Computed values

| Crystal | Space group | Theory | Surface energy of the lowest termination of the easiest face at the C-rich limit [J/m²] | Work function of the lowest termination of the easiest face at the C-rich limit [eV] |
|---|---|---|---|---|
| Ta5B2C4 | P63/mmc | r²SCAN | 2.34 | 3.93 |